First-principles data

According to r2SCAN+rVV10, monoclinic Pd(SO4)2 (#12) has a formation energy of -1.05 eV/atom. According to WC, rhombohedral InGa2B2Sb5 (#160) (remark: doubtful: it includes the strain energy of another functional's geometry) has a formation energy of 0.29 eV/atom. At the DFT-r2SCAN level, cubic Zr3Si (#223) shows a formation energy of -0.36 eV/atom. Experiment gives Zr3Si (P42/n) a formation enthalpy of -52 kcal/mol (single crystal, 298.15 K). At the DFT-r2SCAN level, PrBi2O4Br (P4/mmm) shows a formation energy of -2.09 eV/atom.